Calculated properties

Formula & Space group & System & Method & ρ (paramagnetic, DMFT, T = 600 K) [μΩ cm] \\
\hline
hexagonal Mn1 Zn3 & P6$_{3}$/mmc, no. 194 & j: 0.4, double counting: fixed, bands: r2scan, kelvin: 600 & r2SCAN+DMFT at 600 K with J = 0.4 eV and a fixed double counting, paramagnetic, with an assumed rate for phonons & 183 \\